Computed values

Within r2SCAN, RhNiZn2 (P4/mmm) is found to have a V/N of 12.5 Å³/atom. FePdAu (Cmcm) was studied in r2SCAN, where its theoretical E_gap equals 0.00 eV. Li₂BaSrH₆ (Fm3̄m) was studied in r2SCAN, where its r2SCAN gap without SOC equals 2.70 eV. Within HSE06, Tl₃Cu₂HgF₉ (P3̄m1) is found to have a theoretical E_gap of 2.90 eV. Within r2SCAN, Cu₈Si (I4/mmm) is found to have a DOS(EF) of 0.28 per eV per atom. Within r2SCAN, Nb₆IrSn (Pm3̄) (remark: metallic, and in good metals electrons carry most of the heat) is found to have a B/G of 2.31, a longitudinal wave speed cL of 5.54 km s⁻¹, a transverse sound velocity of 2.91 km s⁻¹, an average sound velocity of 3.25 km s⁻¹, a T_Debye of 371 K and a lower limit of lattice thermal conductivity of 0.93 W/mK. Within r2SCAN+rVV10, TlNdS₂ (R3̄m) is found to have a principal component of the electric field gradient at the thallium site of -5.99 ×10²¹ V/m², an EFG asymmetry parameter η at the Tl site of 0.00, a principal component of the electric field gradient at the sulfur site of 0.99 ×10²¹ V/m², an EFG asymmetry parameter η at the S site of 0.00, an absolute value of the nuclear quadrupole coupling constant of sulfur of 1.66 MHz and a frequency of the uppermost S NQR line of 0.830 MHz. Bi4TeS5 (C2/m) was studied in r2SCAN + SOC (remark: The undoped crystal's own electrons and holes change the coefficient by 10 μV/K or more up to 10¹⁸ per cm³ at 300 K, up to 10²⁰ at 600 K and up to 10²⁰ at 900 K, and the second set's often at heavier doping and lower temperature too. Those values, of which some even have their sign reversed, hang on the gap, and on giving electrons and holes the same relaxation time. r2SCAN usually makes a gap too narrow. HSE06 gives these bands a gap of 0.33 eV), where its undoped σ/τ along the least conducting axis at 300 K equals 0.038 ×10¹⁸ per Ω m s, its undoped σ/τ along the least conducting axis at 600 K equals 0.74 ×10¹⁸ per Ω m s and its undoped σ/τ along the least conducting axis at 900 K equals 2.1 ×10¹⁸ per Ω m s. Y2Pt3P (Fmmm) was studied in r2SCAN, where its ε2^inter(3 eV) equals 11 and its ε2^inter(5 eV) equals 7.2. Within r2SCAN, V₆MnCo (Cmmm) (+0.75% biaxial strain in the (010) plane) is found to have a theoretical E_gap of 0.00 eV. Mg₄As₂O (I4/mmm) was studied in PBEsol, where its V/N equals 16.4 Å³/atom. MoFeSn (F4̄3m) was studied in r2SCAN, where its occupation n_4d per Mo atom equals 5.3, its occupied Mo 4d band centre relative to the VBM equals -2.21 eV, its occupation n_3d per Fe atom equals 7.0, its occupied Fe 3d band centre relative to the VBM equals -1.48 eV, its occupation n_5s per Sn atom equals 1.3 and its occupied Sn 5s band centre relative to the VBM equals -8.04 eV.